First-principles data

At the r2SCAN level, LaMg2Al (space group Cmcm) shows a real part of the dielectric function at 633 nm of -9.2 and an imaginary part of the relative permittivity at 633 nm of 27.

According to r2SCAN, Nb6RhC4 (space group Cmcm) has a real part of the dielectric function at 633 nm of -1.4 and an imaginary part of the relative permittivity at 633 nm of 22.

At the r2SCAN level, Sr2Mg5Ga3 (space group P-4m2) shows a real part of the dielectric function at 633 nm of -3.9 and an imaginary part of the relative permittivity at 633 nm of 23.

At the r2SCAN level, Hf2RhPd (space group C2/m) shows a real part of the dielectric function at 633 nm of 1.7 and an imaginary part of the relative permittivity at 633 nm of 19.

At the r2SCAN level, La2ON (space group P-3m1) shows a real part of the dielectric function at 633 nm of 4.3 and an imaginary part of the relative permittivity at 633 nm of 5.0.

According to r2SCAN, Ba2Pd2Sn (space group Immm) has a real part of the dielectric function at 633 nm of 2.5 and an imaginary part of the relative permittivity at 633 nm of 12.

According to r2SCAN, Cu5Si (space group Amm2) has a real part of the dielectric function at 633 nm of -14 and an imaginary part of the relative permittivity at 633 nm of 18.

According to r2SCAN, ZrVSi (space group I4/mmm) has a real part of the dielectric function at 633 nm of 1.2 and an imaginary part of the relative permittivity at 633 nm of 23.

According to r2SCAN, ScZr11 (space group P6/mmm) has a real part of the dielectric function at 633 nm of -2.9 and an imaginary part of the relative permittivity at 633 nm of 25.

According to r2SCAN, CrNi9Ge2 (space group P4/mmm) has a real part of the dielectric function at 633 nm of -13 and an imaginary part of the relative permittivity at 633 nm of 27.

At the r2SCAN level, Mn6C2N (space group P-31m) shows a real part of the dielectric function at 633 nm of 1.3 and an imaginary part of the relative permittivity at 633 nm of 22.

According to r2SCAN, SrAu5Ge2 (space group Immm) has a real part of the dielectric function at 633 nm of -3.4 and an imaginary part of the relative permittivity at 633 nm of 21.

At the r2SCAN level, ScIr2Ga2 (space group P4/mbm) shows a real part of the dielectric function at 633 nm of -2.4 and an imaginary part of the relative permittivity at 633 nm of 14.

At the r2SCAN+rVV10 level, CoTaTe5 (space group Cmcm) shows a real part of the dielectric function at 633 nm of 5.8 and an imaginary part of the relative permittivity at 633 nm of 15.

According to r2SCAN, La3RhPt (space group P21/m) has a real part of the dielectric function at 633 nm of -2.3 and an imaginary part of the relative permittivity at 633 nm of 16.

At the r2SCAN level, DyCoSi2 (space group Cmcm) shows a real part of the dielectric function at 633 nm of 1.5 and an imaginary part of the relative permittivity at 633 nm of 11.